First-principles data

r2SCAN meta-GGA gives DyCuPb (P6$_{3}$/mmc, no. 194) (remark: 4f levels left out) a hull distance of 94 meV atom⁻¹, a D(E$_{F}$) of 0.29 per eV per atom, a Sommerfeld parameter γ from the bare DOS at E$_{F}$ of 2.07 mJ/(mol K²), a crystal density of 10.73 g/cm^3 and a formation energy with SOC of -0.455 eV/atom.

r2SCAN+rVV10 predicts that GeAs2Te4 (Pnma) has a constant-volume heat capacity at 50 K of 91.0 J/(mol K), a constant-volume heat capacity at 100 K of 142.1 J/(mol K), a constant-volume heat capacity at 200 K of 165.2 J/(mol K), a constant-volume heat capacity at 298 K of 170.1 J/(mol K), a constant-volume heat capacity at 600 K of 173.6 J/(mol K) and a constant-volume heat capacity at 1000 K of 174.3 J/(mol K).

r2SCAN meta-GGA gives nitrate of potash phase IV (KNO3) a lattice vibrational entropy at 50 K of 20.0 J/(mol K), a lattice vibrational entropy at 100 K of 53.5 J/(mol K), a lattice vibrational entropy at 200 K of 100.5 J/(mol K), a lattice vibrational entropy at 298 K of 131.5 J/(mol K), a lattice vibrational entropy at 600 K of 198.0 J/(mol K) and a lattice vibrational entropy at 1000 K of 254.5 J/(mol K). When it is measured, the standard entropy is 133 J/(mol K) (298 K).

r2SCAN+rVV10 predicts that Al$_{2}$SbP (P$\bar{4}$m2, no. 115) has a lattice vibrational entropy at 50 K of 10.4 J/(mol K), a lattice vibrational entropy at 100 K of 32.0 J/(mol K), a lattice vibrational entropy at 200 K of 73.6 J/(mol K), a lattice vibrational entropy at 298 K of 106.0 J/(mol K), a lattice vibrational entropy at 600 K of 170.4 J/(mol K) and a lattice vibrational entropy at 1000 K of 220.4 J/(mol K).

r2SCAN meta-GGA predicts that La$_{2}$RhPd$_{3}$In$_{2}$ (P3m1, no. 156) has a hull distance of 12 meV atom⁻¹, a cohesive energy of 4.61 eV/atom, a D(E$_{F}$) of 0.49 per eV per atom, a Sommerfeld parameter γ from the bare DOS at E$_{F}$ of 9.20 mJ/(mol K²) and a crystal density of 8.83 g/cm^3.

r2SCAN meta-GGA predicts that SrIrP (P2$_{1}$3, no. 198) has a hull distance of 0.0 meV atom⁻¹, a cohesive energy of 5.23 eV/atom, a D(E$_{F}$) of 0.21 per eV per atom, a Sommerfeld parameter γ from the bare DOS at E$_{F}$ of 1.47 mJ/(mol K²), a crystal density of 8.10 g/cm^3 and a formation energy with SOC of -1.108 eV/atom.

r2SCAN+rVV10 gives LaHfSe$_{3}$ (C2/m, no. 12) a hull distance of 87 meV atom⁻¹, a cohesive energy of 5.65 eV/atom, a D(E$_{F}$) of 0.35 per eV per atom, a Sommerfeld parameter γ from the bare DOS at E$_{F}$ of 4.10 mJ/(mol K²), a crystal density of 7.17 g/cm^3 and a formation energy with SOC of -1.847 eV/atom.

PBEsol+DMFT predicts that a TiVAs(1 0 0) slab (P4/nmm, no. 129) (film thickness 8.9 Å) has an electronic specific-heat coefficient γ of 7.977 mJ/(mol K²).

r2SCAN meta-GGA predicts that MoCo$_{2}$Ir (Amm2, no. 38) has a hull distance of 107 meV atom⁻¹, a cohesive energy of 5.61 eV/atom, a D(E$_{F}$) of 0.54 per eV per atom, a Sommerfeld parameter γ from the bare DOS at E$_{F}$ of 5.08 mJ/(mol K²), a crystal density of 13.26 g/cm^3 and a formation energy with SOC of -0.066 eV/atom.

r2SCAN meta-GGA gives Ni$_{2}$MnAl (I4/mmm, no. 139) a hull distance of 0.0 meV atom⁻¹, a cohesive energy of 4.54 eV/atom, a D(E$_{F}$) of 0.42 per eV per atom, a Sommerfeld parameter γ from the bare DOS at E$_{F}$ of 3.92 mJ/(mol K²) and a crystal density of 6.90 g/cm^3.

r2SCAN meta-GGA predicts that Zr$_{4}$C$_{2}$P (Cmcm, no. 63) has a hull distance of 28 meV atom⁻¹, a cohesive energy of 7.01 eV/atom, a D(E$_{F}$) of 0.30 per eV per atom, a Sommerfeld parameter γ from the bare DOS at E$_{F}$ of 4.97 mJ/(mol K²) and a crystal density of 6.29 g/cm^3.

PBEsol+DMFT gives Ti2Ta4CN5 (P3m1) an electronic specific-heat coefficient γ of 22.06 mJ/(mol K²).

r2SCAN+rVV10 gives Cs$_{3}$Pb$_{2}$NpSe$_{6}$ (C2/m, no. 12) a hull distance of 0.0 meV atom⁻¹, a cohesive energy of 3.70 eV/atom, a D(E$_{F}$) of 0.30 per eV per atom, a Sommerfeld parameter γ from the bare DOS at E$_{F}$ of 8.4 mJ/(mol K²), a crystal density of 6.23 g/cm^3 and a formation energy with SOC of -1.179 eV/atom.

r2SCAN meta-GGA gives TaV$_{2}$N (C2/m, no. 12) a hull distance of 13 meV atom⁻¹, a cohesive energy of 6.36 eV/atom, a D(E$_{F}$) of 0.51 per eV per atom, a Sommerfeld parameter γ from the bare DOS at E$_{F}$ of 4.80 mJ/(mol K²), a crystal density of 9.99 g/cm^3 and a formation energy with SOC of -0.840 eV/atom.

PBEsol+DMFT predicts that ScFe (Pm$\bar{3}$m, no. 221) has an electronic specific-heat coefficient γ of 11.388 mJ/(mol K²).

r2SCAN meta-GGA predicts that Au-substituted NiAl$_{3}$ (4 of 8 Ni sites) (remark: it fails the test of stability) has a relative formation volume ΔV$_{f}$/V$_{elements}$ of 2.15 %, an enthalpy of formation from the elements of -0.296 eV/atom and a ΔE vs. competing phases of 0.091 eV/atom.

r2SCAN meta-GGA gives Ruddlesden-Popper Ca$_{3}$Ti$_{2}$O$_{7}$ a lattice vibrational entropy at 50 K of 10 J/(mol K), a lattice vibrational entropy at 100 K of 48 J/(mol K), a lattice vibrational entropy at 200 K of 145 J/(mol K), a lattice vibrational entropy at 298 K of 230 J/(mol K), a lattice vibrational entropy at 600 K of 414 J/(mol K) and a lattice vibrational entropy at 1000 K of 560 J/(mol K). Measurements on it find a standard entropy of 234.7 J/(mol K) (298 K).

r2SCAN meta-GGA gives LaCF (C2/m, no. 12) a hull distance of 0.0 meV atom⁻¹, a cohesive energy of 6.36 eV/atom, a D(E$_{F}$) of 0.26 per eV per atom, a Sommerfeld parameter γ from the bare DOS at E$_{F}$ of 1.83 mJ/(mol K²) and a crystal density of 5.67 g/cm^3.

r2SCAN meta-GGA gives Na2CoMn2S6 (C2/m) a hull distance of 38 meV atom⁻¹, a cohesive energy of 3.74 eV/atom, a D(E$_{F}$) of 0.30 per eV per atom, a Sommerfeld parameter γ from the bare DOS at E$_{F}$ of 7.7 mJ/(mol K²) and a crystal density of 3.30 g/cm^3.

r2SCAN meta-GGA predicts that Yb2Ru2O7 (Fd-3m) has a hull distance of 0.0 meV atom⁻¹, a cohesive energy of 5.59 eV/atom, a D(E$_{F}$) of 0.86 per eV per atom, a Sommerfeld parameter γ from the bare DOS at E$_{F}$ of 22.3 mJ/(mol K²), a crystal density of 8.55 g/cm^3 and a formation energy with SOC of -2.317 eV/atom.

r2SCAN meta-GGA predicts that HfRhPtCu (Pmmm, no. 47) has a hull distance of 0.0 meV atom⁻¹, a cohesive energy of 6.19 eV/atom, a D(E$_{F}$) of 0.15 per eV per atom, a Sommerfeld parameter γ from the bare DOS at E$_{F}$ of 1.36 mJ/(mol K²), a crystal density of 14.98 g/cm^3 and a formation energy with SOC of -0.841 eV/atom.

r2SCAN+rVV10 gives amorphous Zr36Hf26Al23Y15 oxide (remark: a learned potential made the glass) a vibrational entropy at 300 K of 2.24 k_B per atom and a zero-point energy of 71.4 meV atom⁻¹.

a learned potential, harmonic, at constant volume, without any electrons' part, on a structure that the potential relaxed and DFT didn't predicts that Ta$_{11}$NiSi$_{4}$ (P$\bar{1}$, no. 2) has a harmonic vibrational heat capacity at T = 298 K using a machine-learning force field (MLFF) of 363 J/(mol K).

PBEsol+DMFT gives Sc$_{3}$HfCo$_{4}$ (Pmmm, no. 47) ((001) plane strained biaxially by +0.75%) an electronic specific-heat coefficient γ of 23.312 mJ/(mol K²).

r2SCAN+rVV10 gives NiIr$_{2}$Se$_{5}$ (Cmcm, no. 63) a hull distance of 120 meV atom⁻¹, a cohesive energy of 4.48 eV/atom, a D(E$_{F}$) of 0.48 per eV per atom, a Sommerfeld parameter γ from the bare DOS at E$_{F}$ of 8.96 mJ/(mol K²), a crystal density of 8.32 g/cm^3 and a formation energy with SOC of -0.279 eV/atom.

r2SCAN+U gives CaNi$_{2}$O$_{4}$ (Cmcm, no. 63) a hull distance of 51 meV atom⁻¹, a D(E$_{F}$) of 0.17 per eV per atom, a Sommerfeld parameter γ from the bare DOS at E$_{F}$ of 2.87 mJ/(mol K²) and a crystal density of 5.28 g/cm^3.

r2SCAN meta-GGA gives Cs$_{2}$Rb$_{3}$IrO$_{6}$ (C2/m, no. 12) a hull distance of 23 meV atom⁻¹, a cohesive energy of 3.58 eV/atom, a D(E$_{F}$) of 0.54 per eV per atom, a Sommerfeld parameter γ from the bare DOS at E$_{F}$ of 15.1 mJ/(mol K²), a crystal density of 5.47 g/cm^3 and a formation energy with SOC of -1.277 eV/atom.

first-order quasi-harmonic phonons in HSE06 (with r2SCAN's k-mesh correction) predicts that Sr$_{2}$Ca$_{2}$Dy$_{2}$NiAl$_{2}$O$_{11}$ (C2/m, no. 12) has a mean linear thermal expansivity α$_{V}$/3 at 300 K from HSE06 of 11.8 ppm/°C, a linear expansion coefficient α averaged over 300–1000 K with the HSE06 hybrid functional of 13.3 ppm/°C, an average Grüneisen parameter at 300 K (HSE06) of 1.98, a HSE06-calculated thermal pressure slope α$_{V}$·K$_{T}$ at 300 K of 5.35 MPa/K, a HSE06 bulk modulus (Reuss average) at 300 K of 146.8 GPa and a heat capacity at constant pressure at 300 K by HSE06 of 402 J/(mol K).

r2SCAN, harmonic, at constant volume predicts that face-centered cubic platinum (Pt) has a r2SCAN harmonic phonon heat capacity at 298 K of 24.2 J/(mol K). In the lab, it shows a heat capacity of 26.1 J/(mol K) (fcc, 293 K).

PBEsol+DMFT gives CoNi5 (P-62m) an electronic specific-heat coefficient γ of 144.30 mJ/(mol K²).

r2SCAN+rVV10, harmonic gives Pb$_{31}$SnSe$_{32}$ (Pm$\bar{3}$m, no. 221) an upper-to-lower edge frequency ratio of the lowest phonon band gap (r2SCAN, 1 if no gap) of 1, a zero-point energy E$_{ZP}$ from r2SCAN phonons of 15.3 meV atom⁻¹ and a harmonic vibrational entropy at 298 K from r2SCAN of 3251 J/(mol K).

r2SCAN+rVV10 predicts that In$_{0.6}$Ge$_{0.26}$Sn$_{0.14}$O$_{1.7}$ glass (remark: a learned potential made the glass) has a vibrational entropy at 300 K of 2.50 k_B per atom and a zero-point energy of 67.1 meV atom⁻¹.